{"formula": "Ca₂CuO₂Br", "sg": "R3̄m", "xc": "DFT (r2SCAN)", "energy of formation [eV/atom]": -2.32}
{"formula": "Y₂CuP₂O", "sg": "C2/m", "xc": "r²SCAN shifted to the HSE06 gap", "refractive index at 589 nm (along b)": 3.48, "refractive index at 589 nm (nearly perpendicular to the bc plane)": 3.95, "refractive index at 589 nm (at 8° from c)": 3.87}